Calculations on HfZr [Cmmm] with RPBE yield a cell volume V of 92.82 Å³ and a number of formula units Z of 2.

Calculations on Nb3As2Se5 [I4mm] with r2SCAN meta-GGA yield a cell volume V of 768.0 Å³, a number of atoms in the cell of 40 and a volume per atom of 19.20 Å³.

With r2SCAN+D3(BJ), we obtain for ZrS2 [R-3m] a volume of the unit cell (hexagonal axes, 18 atoms) of 413.4 Å³ and a volume per atom of 22.96 Å³.

With r2SCAN meta-GGA, we obtain for Na2SrBe2F8 [R-3m] a unit cell volume (hexagonal axes) of 442.1 Å³ and a number of formula units Z of 3.

With SG4, we obtain for Cs2KTl3I6 [Cm] a volume of the unit cell (Z = 2) of 1120 Å³.

Calculations on Ag3BiTe3 [R-3] with r2SCAN meta-GGA yield a conventional cell volume (hexagonal axes) of 1209 Å³ and a number of formula units Z of 6.

With DFT-LDA, we obtain for rhombohedral Bi2Se3 [R-3m] a cell volume V (hexagonal axes, Z = 3) of 418.2 Å³.

With PET-OMat-S (machine-learned potential), we obtain for tin disulfide [Fd-3m] a conventional cell volume of 1163 Å³ and a number of formula units Z of 16.

With r2SCAN meta-GGA, we obtain for Sr2CdB2O6 [C2/m] a unit-cell volume (Z = 2) of 271.8 Å³ and a volume per atom of 12.36 Å³.

Calculations on NaMgSb [P4/nmm] with PET-MAD-S 1.6 (machine-learned potential) yield a cell volume V of 163.2 Å³, a number of formula units Z of 2 and a volume per atom of 27.20 Å³.

Calculations on ZrPt2S2Se4 [C2/m] with DFT-LDA yield a cell volume V (Z = 2) of 363.3 Å³.

With vdW-DF-cx, we obtain for Sr3O2Se [I4/mmm] a unit cell volume of 267.1 Å³, a number of formula units Z of 2 and a volume per atom of 22.26 Å³.

Calculations on InGaAl2S6 [Pm] with DFT (PBEsol) yield a unit cell volume of 228.2 Å³ and a number of formula units Z of 1.

Calculations on TaPt3 [P2_1/m] with r2SCAN-L yield a conventional cell volume of 254.9 Å³ and a number of formula units Z of 4.

With SevenNet-l3i5 (machine-learned potential), we obtain for Ga2Sb [P6_3/mmc] a unit cell volume of 138.1 Å³ and a number of atoms in the cell of 6.

Calculations on ordered Ga0.5Al0.5N [P3m1] with r2SCAN meta-GGA yield a volume of the unit cell (12 atoms) of 130.9 Å³ and a volume per atom of 10.91 Å³.

Calculations on hcp iridium [P6_3/mmc] with DFT (PBEsol) yield a unit cell volume (2 atoms) of 28.23 Å³.

Calculations on CaAuCd3 [I4mm] with DFT (PBEsol) yield a volume of the conventional unit cell of 232.2 Å³, a number of formula units Z of 2 and a volume per atom of 23.22 Å³.

With vdW-DF-C09, we obtain for GaAl2C [P6_3/mmc] a volume of the unit cell of 109.0 Å³ and a number of atoms in the cell of 8.

Calculations on SbPSSe2 [Cm] with MACE-MPA-0+D3(BJ) (machine-learned potential) yield a unit-cell volume of 503.2 Å³ and a number of formula units Z of 4.

Calculations on Cd2SnBr6 [C2/m] with PET-MAD-S 1.6+D3(BJ) (machine-learned potential) yield a cell volume of 550.1 Å³, a number of atoms in the cell of 18 and a volume per atom of 30.56 Å³.

With DFT (PBEsol), we obtain for wurtzite AlSb [P63mc] a cell volume V (Z = 2) of 117.3 Å³.

With DFT (PBEsol), we obtain for MoCrGaC [P-3m1] a unit cell volume (Z = 2) of 94.95 Å³ and a volume per atom of 11.87 Å³.

With MACE-MPA-0+D3(BJ) (machine-learned potential), we obtain for strontium stannate [Imma] a volume of the unit cell (20 atoms) of 269.5 Å³ and a volume per atom of 13.48 Å³.